Simulation summary

With a dielectric-dependent hybrid+SOC, we obtain for La0.5Bi0.5Al0.75Sc0.25O3/BaTiO3 on SrTiO3(001) a valence-band offset (La0.5Bi0.5Al0.75Sc0.25O3 minus BaTiO3) of 0.158 eV, a theoretical Eg(La0.5Bi0.5Al0.75Sc0.25O3) of 4.232 eV and a theoretical Eg(BaTiO3) of 3.203 eV.
With HSE06+SOC, we obtain for the Cd0.125Zn0.875Te/Ga0.1875Al0.8125Sb interface, (110) orientation, at the in-plane lattice constant of Al0.125Ga0.875Sb a valence-band offset (Cd0.125Zn0.875Te minus Ga0.1875Al0.8125Sb) of -0.497 eV, a theoretical Eg(Zn0.875Cd0.125Te) of 1.84 eV and a theoretical Eg(Al0.8125Ga0.1875Sb) of 1.37 eV.
With a dielectric-dependent hybrid+SOC, we obtain for the β-Ga1.5In0.5O3/β-In0.5Al0.5GaO3 interface, (−201) orientation, at the in-plane lattice constant of β-In0.25Ga1.75O3 (remark: this method failed a lab check: barrier for holes) a valence-band offset (β-Ga1.5In0.5O3 minus β-In0.5Al0.5GaO3) of -0.0756 eV.
With a dielectric-dependent hybrid+SOC, we obtain for BaTiO3/Ba0.5Ca0.5TiO3 on Ba0.5Ca0.5TiO3(001) a valence-band offset (BaTiO3 minus Ba0.5Ca0.5TiO3) of 0.111 eV, a theoretical Eg(BaTiO3) of 3.20 eV and a theoretical Eg(Ba0.5Ca0.5TiO3) of 3.39 eV.
Calculations on the NaNb0.25Ta0.75O3/BiSc0.5Ga0.5O3 interface, (001) orientation, at the in-plane lattice constant of NaNb0.25Ta0.75O3 with a dielectric-dependent hybrid+SOC yield a valence-band offset (NaNb0.25Ta0.75O3 minus BiSc0.5Ga0.5O3) of -1.135 eV, a theoretical Eg(NaTa0.75Nb0.25O3) of 4.138 eV and a theoretical Eg(BiGa0.5Sc0.5O3) of 3.385 eV.
Calculations on the AgTaO3/CaSnO3 interface, (001) orientation, at the in-plane lattice constant of GdScO3 with a dielectric-dependent hybrid+SOC yield a valence-band offset (AgTaO3 minus CaSnO3) of 1.30 eV, a theoretical Eg(AgTaO3) of 3.29 eV and a theoretical Eg(CaSnO3) of 4.93 eV.
Calculations on β-Al0.25Ga1.75O3/β-Al0.75In0.25GaO3 on β-Al0.75Ga1.25O3(001) with a dielectric-dependent hybrid+SOC (remark: this method failed a lab check: barrier for holes) yield a valence-band offset (β-Al0.25Ga1.75O3 minus β-Al0.75In0.25GaO3) of 0.00131 eV.
Calculations on the SrTi0.5Hf0.5O3/Ca0.5Ba0.5TiO3 interface, (001) orientation, at the in-plane lattice constant of Ca0.5Ba0.5TiO3 with a dielectric-dependent hybrid+SOC yield a valence-band offset (SrTi0.5Hf0.5O3 minus Ca0.5Ba0.5TiO3) of -0.514 eV, a theoretical Eg(SrHf0.5Ti0.5O3) of 4.806 eV and a theoretical Eg(Ba0.5Ca0.5TiO3) of 3.390 eV.
Calculations on In0.125Al0.875N/Al0.0625Ga0.9375N on ZnO(0001) with HSE06+SOC (remark: this method failed a lab check: barrier for holes) yield a valence-band offset (In0.125Al0.875N minus Al0.0625Ga0.9375N) of -0.393 eV.